Simulation summary

Within HSE06, InGa2Zn (R-3m) is found to have a heat of formation of 0.1 eV per atom. orthorhombic Ta<sub>3</sub>W<sub>13</sub> (No. 38) was studied in r²SCAN, where its partial DOS of Ta 5d states at E<sub>F</sub> per eV and Ta atom equals 0.30 and its partial DOS of W 5d states at E<sub>F</sub> per eV and W atom equals 0.26.